With r²SCAN, we obtain for orthorhombic Ba₃Zn₃Si₂ in Cmcm, no. 63 an ε_2^inter(0.5 eV) of 29, an ε_2^inter(0.75 eV) of 18, an ε_2^inter(1 eV) of 19, an ε_2^inter(1.25 eV) of 18, an ε_2^inter(1.5 eV) of 18 and an ε_2^inter(2 eV) of 14.